compound	symmetry	case	theory	result	lab value
Mn2PdO6	C2/m	at 300 K	r2SCAN+U+rVV10	median mean free path Λ of thermal energy carriers 110 nm; median vg of heat-carrying phonons 4.6 km s⁻¹; median τ of heat-carrying phonons 24 ps	-
rock-salt RbBr	-	-	PET-MAD, Reuss's bound at 300 K, on a structure that the potential relaxed and DFT didn't	bulk elastic modulus 11 GPa	bulk modulus = 13 GPa (rocksalt, 293 K)
triclinic Sr₂FeTeO₆	P1̄	-	r2SCAN+U	Néel transition temperature 53 K; T_MFA 72 K; Curie–Weiss temperature -97 K; energy span of the magnon dispersion 11 meV; maximum magnon velocity v_max 6.8 km s⁻¹; slowest magnon speed 3.7 km s⁻¹	-
rhombohedral Sc₂RuCo₃	R3̄m	-	SCAN+rVV10	volume per atom 14.1 Å3/atom	-
tetragonal Cs₂NaLiTe₂	P4̄m2	-	r2SCAN	lattice parameter a 5.223 Å; unit-cell edge length c 8.440 Å	-
alpha-Zn₂V₂O₇	C2/c	-	r2SCAN	elastic tensor component C46 -2.0 GPa	-
tetragonal V₆CoGa	P4̄m2	-	r2SCAN	magnetic moment 0.01 μ_B/atom	-
monoclinic Na₂BeGeO₄(102)	P2₁/c	top layer NaO, then Na	r2SCAN	change in distance of the outermost O atoms from the slab midplane on relaxation 0.00 Å; change in distance of the outermost Na atoms from the slab midplane on relaxation 0.06 Å	-